Computed values

Cd<sub>2</sub>SiGePSbAs<sub>2</sub> in P1, triclinic by DFT-r2SCAN => unit cell volume (8 atoms) 202.5 Å³, volume per atom 25.31 Å³
Heusler Ni<sub>2</sub>TiGa by DFT-HSE06 => unit cell volume (16 atoms) 198.7 Å³